DFT results

| crystal | symmetry | functional | remark | result |
|---|---|---|---|---|
| YTi2N3 | P-3m1 | r2SCAN | - | resistivity times mean free path, ρλ (along c) 17.49 10⁻¹⁶ Ω m² |
| amorphous Ge28S33Se39 | - | r²SCAN with HSE06's shift | a learned potential made the glass; this method failed a lab check: Tauc gap, between like materials | calculated Tauc gap 2.012 eV |